r2SCAN predicts that enargite-type copper thiophosphate has a Fröhlich α for holes of 0.24 and an electron polaron coupling constant α of 0.24.
r2SCAN predicts that Zn3BeO4 [Pmn21, orthorhombic] has a Fröhlich α for holes of 2.7 and an electron polaron coupling constant α of 1.0.
r2SCAN gives Ba3Ge2B6O16 [P-1, triclinic] a Fröhlich α for holes of 9.6 and an electron polaron coupling constant α of 3.2.